Computed values

DFT (r2SCAN) run on Mo52W25Ni14Co9 glass (remark: a learned potential made the glass) finished: mass per unit volume = 12.234 g/cm³, average number of nearest neighbors per atom = 12.707, average bond length d_avg = 2.787 Å, energy of formation = 0.294 eV atom⁻¹
vdW-DF-cx run on TaHf8Te7Se32 (No. 12) finished: crystal density = 6.79 g/cm³, energy above the lowest-energy combination of other phases = 66 meV atom⁻¹
DFT (r2SCAN) run on SnPbGa3Hf10C6 (No. 156) finished: crystal density = 11.54 g/cm³, energy above the lowest-energy combination of other phases = 39 meV atom⁻¹, energy of cohesion = 6.73 eV atom⁻¹, DOS(EF) = 0.22 per eV per atom
DFT (r2SCAN) run on Ta3Sr4O10 (No. 139) finished: crystal density = 7.51 g/cm³, energy above the lowest-energy combination of other phases = 77 meV atom⁻¹, energy of cohesion = 6.60 eV atom⁻¹, DOS(EF) = 0.23 per eV per atom
r2SCAN+rVV10 run on amorphous Hf50Al28Si22 oxide (remark: a learned potential made the glass) finished: volumetric mass density = 6.32 g/cm³
DFT (r2SCAN) run on SrTiC (P4/nmm) finished: crystal density = 3.66 g/cm³, energy above the lowest-energy combination of other phases = 424 meV atom⁻¹, energy of cohesion = 4.93 eV atom⁻¹, DOS(EF) = 0.47 per eV per atom
DFT (r2SCAN) run on Mg2As2O7 (Fd-3m) finished: crystal density = 4.88 g/cm³, energy above the lowest-energy combination of other phases = 132 meV atom⁻¹, energy of cohesion = 4.56 eV atom⁻¹ [lab value: Mg2As2O7 (thortveitite type, C2/m): density = 4.004 g/cm³ (X-ray density)]
DFT (r2SCAN) run on Hf3C2N (No. 71) finished: crystal density = 13.01 g/cm³, energy above the lowest-energy combination of other phases = -7 meV atom⁻¹, energy of cohesion = 7.95 eV atom⁻¹, DOS(EF) = 0.17 per eV per atom
r2SCAN+rVV10 run on Cu2SrNaSb2 (No. 164) finished: crystal density = 5.39 g/cm³, energy above the lowest-energy combination of other phases = 49 meV atom⁻¹, energy of cohesion = 3.33 eV atom⁻¹, DOS(EF) = 0.25 per eV per atom
DFT (r2SCAN) run on Ga2ZnCu2Mg (No. 164) finished: crystal density = 6.642 g/cm³, mean nearest-neighbour (NN) spacing = 2.558 Å, cell length a = 4.217 Å, lattice constant c = 5.784 Å, average distance from the Cu site to its 14 nearest neighbors = 2.909 Å
DFT (r2SCAN) run on Ni2Co3La (No. 191) finished: crystal density = 8.39 g/cm³, energy above the lowest-energy combination of other phases = 101 meV atom⁻¹, energy of cohesion = 4.59 eV atom⁻¹, DOS(EF) = 1.01 per eV per atom
DFT (r2SCAN) run on Zr2Li3NaSe6 (No. 5) finished: crystal density = 4.475 g/cm³, mean nearest-neighbour (NN) spacing = 2.710 Å, cell length a = 6.800 Å, b-axis length = 11.68 Å, lattice constant c = 6.909 Å, interaxial angle β in the conventional cell = 108.8 °
DFT (r2SCAN) run on Zn2Hg2Cd3S7 (No. 160) finished: crystal density = 5.442 g/cm³, mean nearest-neighbour (NN) spacing = 2.462 Å, cell length a = 4.054 Å, lattice constant c = 70.34 Å, average distance from the S site to its 4 nearest neighbors = 2.495 Å
r2SCAN+rVV10 run on amorphous Sb38Se33Te29 (remark: a learned potential made the glass) finished: mass per unit volume = 5.559 g/cm³, elastic modulus = 20.183 GPa, average bond length d_avg = 2.762 Å, energy of formation = -0.104 eV atom⁻¹
DFT (r2SCAN) run on LiMnP3O9 (P212121) finished: crystal density = 3.10 g/cm³, energy above the lowest-energy combination of other phases = -9 meV atom⁻¹, energy of cohesion = 5.27 eV atom⁻¹
DFT (r2SCAN) run on B2 FeRh (Pm-3m) finished: crystal density = 9.84 g/cm³, energy above the lowest-energy combination of other phases = -33 meV atom⁻¹, energy of cohesion = 5.29 eV atom⁻¹, DOS(EF) = 0.86 per eV per atom
DFT (r2SCAN) run on Sc2TeSe (Fd-3m) finished: crystal density = 5.38 g/cm³, energy above the lowest-energy combination of other phases = 61 meV atom⁻¹, energy of cohesion = 4.76 eV atom⁻¹, DOS(EF) = 0.63 per eV per atom
r2SCAN+U run on green phase CuYb2BaO5 finished: crystal density = 8.73 g/cm³
DFT (r2SCAN) run on Co75B12Mo8Ga5 glass (remark: a learned potential made the glass; some cells are partly ordered) finished: volumetric mass density = 8.72 g/cm³
r2SCAN+rVV10 run on ScBiS2 (No. 15) finished: crystal density = 5.40 g/cm³, energy above the lowest-energy combination of other phases = 41 meV atom⁻¹, energy of cohesion = 4.65 eV atom⁻¹, DOS(EF) = 0.12 per eV per atom
DFT (r2SCAN) run on Mo9Ge (No. 88) finished: crystal density = 10.05 g/cm³, energy above the lowest-energy combination of other phases = 72 meV atom⁻¹, energy of cohesion = 5.45 eV atom⁻¹, DOS(EF) = 0.59 per eV per atom
r2SCAN+rVV10 run on amorphous 34.2Ta2O5-33.6BaO-22.8SiO2-9.4ZrO2 (mol%) (remark: a learned potential made the glass) finished: volumetric mass density = 6.24 g/cm³
DFT (r2SCAN) run on Ga19B5N24 (P1), no spin finished: crystal density = 5.62 g/cm³, energy of cohesion = 4.78 eV atom⁻¹
DFT (r2SCAN) run on AgNbHf2 (No. 123) (remark: elastically unstable) finished: crystal density = 11.7 g/cm³